Calculations on W3VB4 [Pmm2] with r2SCAN yield a states at the Fermi level of 0.41 per eV per atom.
With r2SCAN, we obtain for UNiLiS3 [P21/m] a magnetic moment of 0.17 μB per atom.